First-principles data

Sr$_5$SnSe$_6$ (No. 12) by r2SCAN+rVV10 => hole effective mass at 2° from [101] 1.7 m_e, hole effective mass at 2° from [10−1] 3.3 m_e, hole effective mass along the b axis 4.9 m_e
Cs$_2$LiCdBr$_5$ (No. 36) by r2SCAN+rVV10 => hole mass along the a-axis 1.5 m_e, c-axis hole mass m$_h$,c 34 m_e
LiFeF$_6$ (No. 102) by r2SCAN+U => effective hole mass parallel to the ab plane 4.8 m_e, c-axis hole mass m$_h$,c 8.2 m_e
CrGe$_2$F$_6$ (No. 15) by r2SCAN+U+rVV10 => hole effective mass m$_h$* at 7° from [001] 19 m_e
moschelite (HgI) by r2SCAN+rVV10 => effective hole mass parallel to the ab plane 0.48 m_e, c-axis hole mass m$_h$,c 2.9 m_e
CsSc(SeO$_3$)$_2$ (No. 62) by r2SCAN => hole mass along the a-axis 7.9 m_e, c-axis hole mass m$_h$,c 12 m_e, hole effective mass along the b axis 18 m_e
Cs$_4$KTl$_3$Br$_8$ (No. 166) by r2SCAN+rVV10 => effective hole mass parallel to the ab plane 2.3 m_e, c-axis hole mass m$_h$,c 2.8 m_e
C$_{13}$H$_{15}$NO$_5$S (No. 2) by r2SCAN+rVV10 => hole effective mass at 2° from [10−1] 2.4 m_e, m$_h$* (18° from b*) 18 m_e, hole effective mass at 15° from [111] 28 m_e
CsSb$_2$ (No. 12) by r2SCAN+rVV10 => hole effective mass m$_h$* at 2° from [001] 0.50 m_e, hole effective mass along the b axis 1.4 m_e, valence-band hole effective mass at an angle of 2° to the reciprocal axis a* 2.5 m_e
BaCaPuO$_6$ (No. 163) by r2SCAN => effective hole mass parallel to the ab plane 35 m_e, c-axis hole mass m$_h$,c 3.1 m_e
K$_2$UNp$_2$Se$_6$ (No. 12) by r2SCAN+rVV10 => hole mass along the a-axis 3.0 m_e, hole effective mass along the b axis 6.3 m_e
Li$_3$NdTb$_2$Se$_6$ (No. 12) by r2SCAN => m$_h$* (⊥ ab plane) 0.34 m_e, hole effective mass along the b axis 1.9 m_e, hole mass along the a-axis 1.9 m_e
Cs$_2$HfBrCl$_5$ (No. 107) by r2SCAN+rVV10 => effective hole mass parallel to the ab plane 2.6 m_e, c-axis hole mass m$_h$,c 1.2 m_e
Ca$_2$SiF$_8$ (No. 12) by r2SCAN => valence-band hole effective mass at an angle of 9° to the reciprocal axis c* 3.4 m_e, valence-band hole effective mass at an angle of 9° to a 14 m_e
LaTaO$_4$ (No. 15) by r2SCAN => m$_h$* (⊥ ab plane) 1.3 m_e, hole mass along the a-axis 3.4 m_e, hole effective mass along the b axis 5.3 m_e
AgInW$_2$O$_8$ (No. 15) by r2SCAN => valence-band hole effective mass at an angle of 10° to the reciprocal axis a* 2.2 m_e, hole effective mass m$_h$* at 10° from [001] 4.8 m_e, hole effective mass along the b axis 9.7 m_e
PbNp(PO$_4$)$_2$ (No. 148) by r2SCAN => effective hole mass parallel to the ab plane 20 m_e
LiAu$_2$Br$_5$ (No. 1) by r2SCAN+rVV10 => hole effective mass at 17° from [1−10] 0.55 m_e, valence-band hole effective mass at an angle of 18° to the reciprocal axis c* 4.9 m_e, hole effective mass at 8° from [110] 11 m_e
Li5AlS4 (P21/m) by r2SCAN => valence-band hole effective mass at an angle of 3° to the reciprocal axis a* 0.43 m_e, hole effective mass m$_h$* at 3° from [001] 2.9 m_e, hole effective mass along the b axis 3.6 m_e
K$_2$Cu$_2$ThS$_4$ (No. 12) by r2SCAN => hole effective mass along the b axis 0.49 m_e, hole mass along the a-axis 4.5 m_e
RbNaPbF$_6$ (No. 149) by r2SCAN => effective hole mass parallel to the ab plane 44 m_e, c-axis hole mass m$_h$,c 14 m_e
C$_4$H$_{12}$N$_4$O$_6$ (No. 15) by r2SCAN+rVV10 => hole effective mass along the b axis 19 m_e, hole effective mass perpendicular to the bc plane 44 m_e
KPdPaS3 (Cmcm) by r2SCAN => hole mass along the a-axis 0.71 m_e, c-axis hole mass m$_h$,c 3.8 m_e, hole effective mass along the b axis 38 m_e
Sr$_9$Ni$_7$O$_{21}$ (No. 167) by r2SCAN+U => c-axis hole mass m$_h$,c 32 m_e
C$_{14}$H$_{26}$N$_2$O$_{12}$Zn (No. 2) by r2SCAN+rVV10 => hole effective mass at 16° from [01−1] 10 m_e, m$_h$* (24° from b*) 14 m_e
Rb$_3$LaSb$_2$O$_8$ (No. 164) by r2SCAN => effective hole mass parallel to the ab plane 11 m_e, c-axis hole mass m$_h$,c 13 m_e
CaCuP$_2$O$_7$ (No. 2) by r2SCAN => hole effective mass at 16° from [110] 20 m_e, hole effective mass m$_h$* at 19° from [001] 26 m_e, hole effective mass at 19° from [1−10] 43 m_e
KCuHF$_6$ (No. 1) by r2SCAN => hole effective mass m$_h$* at 6° from [001] 5.9 m_e, valence-band hole effective mass at an angle of 5° to a 21 m_e
RbLi2(BH4)3 (P6222) by r2SCAN => effective hole mass parallel to the ab plane 1.5 m_e, c-axis hole mass m$_h$,c 7.5 m_e
TlMo$_2$O$_2$Cl$_7$ (No. 2) by r2SCAN+U+rVV10 => hole mass along the a-axis 1.9 m_e
monoclinic CuCa2TeO6 (P21/c) by r2SCAN => hole effective mass along the b axis 1.7 m_e, hole mass along the a-axis 2.5 m_e
LaY$_2$ScS$_6$ (No. 146) by r2SCAN+rVV10 => effective hole mass parallel to the ab plane 2.5 m_e, c-axis hole mass m$_h$,c 1.3 m_e